{"compound": "ordered Cd0.25Hg0.75O", "space_group": "Pm", "system": "(010)-plane biaxial strain: +1%", "method": "HSE06+D3(BJ)", "calculated band gap Eg [eV]": 1.43}